We ran HSE06 hybrid DFT on an Al-on-Si substitution (AlSi) in reidite (ZrSiO4) and found that its E(0/1+) - E_VBM is 0.53 eV, its E_CBM - E(0/1+) is 5.45 eV, its E(1-/0) - E_VBM is 0.70 eV and its E_CBM - E(1-/0) is 5.28 eV.